Simulation summary

Q: What does r2SCAN give for Fe6 Mn1 Pd1 (No. 25) (remark: another spin order may be lower)?
A: The total moment μ$_{tot}$ is 20.55 μB per formula unit.

Task: estimate the LDA result for Co8 Ta1 (No. 139).
Answer: total moment μ$_{tot}$ 9.54 μB per formula unit

Q: What does LAK give for Au3 Cu1 Ni8 (No. 187) (remark: another spin order may be lower)?
A: The total moment μ$_{tot}$ is 6.07 μB per formula unit.

Q: What does r2SCAN give for B6 Ra1 (No. 221)?
A: The total moment μ$_{tot}$ is 0.00 μB per formula unit.

Q: What does r2SCAN give for Ca3 Ni2 Pd6 Pt1 (No. 166)?
A: The total moment μ$_{tot}$ is 0.00 μB per formula unit.

Task: estimate the optB86b-vdW result for Mn8 N1 (No. 225) (remark: doubtful: the result may owe much to the strain of another method's geometry; another spin order may be lower).
Answer: total moment μ$_{tot}$ 24.49 μB per formula unit

Task: estimate the HISS result for Au10 Mo1 W1 (No. 12) (remark: another spin order may be lower).
Answer: total moment μ$_{tot}$ 0.92 μB per formula unit

Task: estimate the r2SCAN+rVV10 result for InGeO (P42/mcm).
Answer: total moment μ$_{tot}$ 0.00 μB per formula unit